DFT results

1. indium fluoride (space group R3̄c): r²SCAN mean on site force constant (In) 345 N/m, mean on site force constant (F) 124 N/m
2. RbAuBr4 (space group P21/c): r²SCAN+rVV10 mean on site force constant (Rb) 23 N/m, mean on site force constant (Au) 246 N/m, mean on site force constant (Br) 78 N/m
3. CdUO4 (space group Cmmm): r²SCAN mean on site force constant (Cd) 131 N/m, mean on site force constant (U) 621 N/m, mean on site force constant (O) 163 N/m
4. Li₂PtGa (space group F4̄3m): r²SCAN mean on site force constant (Li) 55 N/m, mean on site force constant (Pt) 105 N/m, mean on site force constant (Ga) 105 N/m
5. BaB₄S₇ (space group Pmn2₁): r²SCAN mean on site force constant (Ba) 65 N/m, mean on site force constant (B) 233 N/m, mean on site force constant (S) 215 N/m
6. NaY(CO3)F2 (space group Pnma): r²SCAN mean on site force constant (Na) 53 N/m, mean on site force constant (Y) 259 N/m, mean on site force constant (C) 921 N/m, mean on site force constant (O) 404 N/m, mean on site force constant (F) 99 N/m
7. Ag2TiTeO6 (space group R3): r²SCAN mean on site force constant (Ag) 47 N/m, mean on site force constant (Ti) 346 N/m, mean on site force constant (Te) 679 N/m, mean on site force constant (O) 209 N/m
8. BaUO2(PO4)F (space group P21/c): r²SCAN mean on site force constant (Ba) 80 N/m, mean on site force constant (U) 749 N/m, mean on site force constant (P) 988 N/m, mean on site force constant (O) 297 N/m, mean on site force constant (F) 81 N/m
9. Cs2Ba3Cu2Sb2S10 (space group C2/m): r²SCAN+rVV10 mean on site force constant (Cs) 36 N/m, mean on site force constant (Ba) 58 N/m, mean on site force constant (Cu) 67 N/m, mean on site force constant (Sb) 185 N/m, mean on site force constant (S) 104 N/m
10. Zr₂Ge (space group P6̄2m): r²SCAN mean on site force constant (Zr) 159 N/m, mean on site force constant (Ge) 146 N/m
11. CoMn₅O₁₂ (space group C2/m): r²SCAN+U+rVV10 mean on site force constant (Co) 509 N/m, mean on site force constant (Mn) 463 N/m, mean on site force constant (O) 254 N/m
12. Li₃Ca₂USe₆ (space group C2/m): r²SCAN mean on site force constant (Li) 15 N/m, mean on site force constant (Ca) 85 N/m, mean on site force constant (U) 237 N/m, mean on site force constant (Se) 86 N/m
13. Li₄TaN₃ (space group Ibca): r²SCAN mean on site force constant (Li) 78 N/m, mean on site force constant (Ta) 645 N/m, mean on site force constant (N) 249 N/m
14. KTeOF₃ (space group P2₁): r²SCAN mean on site force constant (K) 38 N/m, mean on site force constant (Te) 525 N/m, mean on site force constant (O) 250 N/m, mean on site force constant (F) 106 N/m
15. CuMg₂InS₄ (space group I4̄2m): r²SCAN mean on site force constant (Cu) 50 N/m, mean on site force constant (Mg) 114 N/m, mean on site force constant (In) 161 N/m, mean on site force constant (S) 136 N/m
16. CaMg₂Ti₂O₇ (space group Cmc2₁): r²SCAN mean on site force constant (Ca) 147 N/m, mean on site force constant (Mg) 155 N/m, mean on site force constant (Ti) 339 N/m, mean on site force constant (O) 200 N/m
17. Zr3O3N2 (space group Cmc21): r²SCAN mean on site force constant (Zr) 340 N/m, mean on site force constant (O) 198 N/m, mean on site force constant (N) 249 N/m
18. strontium metaphosphate (space group P2₁/c): r²SCAN mean on site force constant (Sr) 98 N/m, mean on site force constant (P) 1042 N/m, mean on site force constant (O) 384 N/m
19. Ruddlesden–Popper Li₂SrTa₂O₇ (space group Cmcm): r²SCAN mean on site force constant (Li) 52 N/m, mean on site force constant (Sr) 114 N/m, mean on site force constant (Ta) 528 N/m, mean on site force constant (O) 217 N/m
20. Cs₂Al₂Sb₂O₇ (space group P3̄m1): r²SCAN mean on site force constant (Cs) 47 N/m, mean on site force constant (Al) 448 N/m, mean on site force constant (Sb) 382 N/m, mean on site force constant (O) 244 N/m
21. SrLaAuSe₂S (space group Cmcm): r²SCAN+rVV10 mean on site force constant (Sr) 54 N/m, mean on site force constant (La) 120 N/m, mean on site force constant (Au) 47 N/m, mean on site force constant (Se) 86 N/m, mean on site force constant (S) 92 N/m
22. CaMgAu (space group Pnma): r²SCAN mean on site force constant (Ca) 58 N/m, mean on site force constant (Mg) 62 N/m, mean on site force constant (Au) 58 N/m
23. CaNiSi₂ (space group Cmcm): r²SCAN mean on site force constant (Ca) 97 N/m, mean on site force constant (Ni) 151 N/m, mean on site force constant (Si) 136 N/m
24. Ba₄SiAs₄ (space group P4̄3n): r²SCAN+rVV10 mean on site force constant (Ba) 59 N/m, mean on site force constant (Si) 167 N/m, mean on site force constant (As) 85 N/m